{"compound": "hexagonal BaAs", "space_group": "P6̄m2", "method": "PET-OMAD-S (machine-learned potential)", "volume of the conventional unit cell [Å³]": 139.1, "number of atoms in the cell": 4, "volume per atom [Å³]": 34.77}
{"compound": "tetragonal GaAl₄P₂As₃", "space_group": "I4̄m2", "method": "HSE06", "volume of the conventional unit cell [Å³]": 436.4, "number of formula units Z": 2}
{"compound": "tetragonal Cs₂SnF₃Br", "space_group": "I4mm", "method": "LDA", "volume of the conventional unit cell (14 atoms) [Å³]": 389.0}
{"compound": "rhombohedral RbSbO₃", "space_group": "R3̄", "method": "r2SCAN+rVV10", "volume of the conventional unit cell (hexagonal axes, Z = 6) [Å³]": 489.6, "volume per atom [Å³]": 16.32}
{"compound": "trigonal TaW₄Mo", "space_group": "P3̄m1", "method": "r²SCAN", "volume of the conventional unit cell (Z = 1) [Å³]": 96.82, "volume per atom [Å³]": 16.14}
{"compound": "Ir4As4Te3Se", "space_group": "R3", "method": "r²SCAN", "volume of the conventional unit cell (hexagonal axes, 36 atoms) [Å³]": 699.0}
{"compound": "orthorhombic Pt₂CuAl", "space_group": "Pmmm", "method": "LDA", "volume of the conventional unit cell (Z = 1) [Å³]": 53.05}
{"compound": "Na3Cr3USe8", "space_group": "R-3m", "method": "r²SCAN", "volume of the conventional unit cell (hexagonal axes) [Å³]": 1032, "number of formula units Z": 3}
{"compound": "alpha-TeVO₄", "method": "GGA-PBEsol", "volume of the conventional unit cell (24 atoms) [Å³]": 295.9, "volume per atom [Å³]": 12.33}
{"compound": "fluorite-type SrCl2", "space_group": "Fm-3m", "method": "PBE+D3(BJ)", "volume of the conventional unit cell [Å³]": 336.4, "number of formula units Z": 4}
{"compound": "orthorhombic Y₃Cu₄Ge₄", "space_group": "Immm", "method": "GGA-PBEsol", "volume of the conventional unit cell (22 atoms) [Å³]": 375.1, "volume per atom [Å³]": 17.05}
{"compound": "monoclinic Ti₂HfMoC₄", "space_group": "C2/m", "method": "GGA-PBEsol", "volume of the conventional unit cell (Z = 2) [Å³]": 167.8}
{"compound": "tetragonal KNaMg₂As₂", "space_group": "P4mm", "method": "LDA", "volume of the conventional unit cell [Å³]": 141.4, "number of atoms in the cell": 6}
{"compound": "tetragonal RhNiCu₄", "space_group": "P4/mmm", "method": "HSE06", "volume of the conventional unit cell [Å³]": 71.95, "number of atoms in the cell": 6}
{"compound": "triclinic Ge₈H₂₆Al₂N₄", "space_group": "P1̄", "method": "r2SCAN+rVV10", "volume of the conventional unit cell (Z = 1) [Å³]": 493.0}
{"compound": "Li3As", "space_group": "Fm-3m", "method": "PBE+D3", "volume of the conventional unit cell (Z = 4) [Å³]": 215.5}